DFT results

Task: estimate the DFT (r2SCAN) result for inverse spinel iron(II,III) oxide.
Answer: film strain on (001) diamond for the best lattice match with symmetry preserved 14.8 %, minimal coincident interface area with diamond(001) within 2% mismatch 177 Å², epitaxial strain on diamond (001) (best simple symmetry-preserving lattice match) 14.8 % and lattice-mismatch strain for the best simple fit to a diamond(001) substrate 14.8 %